Calculated properties

Calculations on cubic Laves phase TiCr<sub>2</sub> with r2SCAN yield a conventional cell volume (24 atoms) of 315.5 Å³ and a volume per atom of 13.15 Å³.